Ag3Hf (space group No. 59)
functional: r²SCAN
cell volume V: 143.3 Å³
number of formula units Z: 2

MoRuTaV (space group No. 99)
functional: MACE-MPA-0 (machine-learned potential)
cell volume V: 61.26 Å³
number of formula units Z: 1

AgO6PdPt2 (space group No. 65)
functional: AM05
cell volume V (20 atoms): 232.0 Å³

AgGaZr4 (space group No. 97)
functional: PET-OMat-S (machine-learned potential)
cell volume V (Z = 2): 252.1 Å³
volume per atom: 21.01 Å³

GaIn3Se3Te (space group No. 6)
functional: PET-MAD-S 1.6+D3(BJ) (machine-learned potential)
cell volume V: 235.1 Å³
number of atoms in the cell: 8
volume per atom: 29.39 Å³

TiWGeSi3 (space group P4mm)
functional: r2SCAN+SOC
cell volume V: 84.64 Å³
number of atoms in the cell: 6

Ge2MgS2Te (space group No. 164)
functional: r²SCAN
cell volume V (6 atoms): 128.7 Å³

Ag2ZrI8 (space group C2/m)
functional: r2SCAN+rVV10
cell volume V: 886.8 Å³
number of formula units Z: 2

HgNa2O6Pu (space group No. 58)
functional: r²SCAN
cell volume V: 294.0 Å³
number of atoms in the cell: 20
volume per atom: 14.70 Å³

Ge2SeSnTe2 (space group No. 164)
functional: PET-OMat-S (machine-learned potential)
cell volume V (6 atoms): 164.1 Å³

B4Nb2Ti (space group No. 71)
functional: r²SCAN
cell volume V (Z = 2): 142.8 Å³

Cd2Hg3S5 (space group No. 160)
functional: HSE
cell volume V (hexagonal axes): 775.9 Å³
number of formula units Z: 3